formula; space group; functional; result
In3Ga3Sb2As4; No. 8; PET-OMat-S (machine-learned potential); "unit cell volume 691.5 Å³; number of atoms in the cell 24; volume per atom 28.81 Å³"
Cs7KF8; No. 225; DFT (PBEsol); "unit cell volume 1633 Å³; number of formula units Z 4"
CoAl2; No. 139; PET-OMat-S (machine-learned potential); "cell volume 77.67 Å³; number of formula units Z 2; volume per atom 12.95 Å³"
Li3SrAlTe4; P-43m; DFT-LDA; volume of the conventional unit cell (Z = 1) 269.6 Å³